crystal; symmetry; theory; remark; magnetic moment [μB per formula unit]
Sr2AsI; R-3m; r2SCAN+rVV10; -; 0.00
Ba3FeRuO8; R3m; WC; another spin order may be lower; 5.25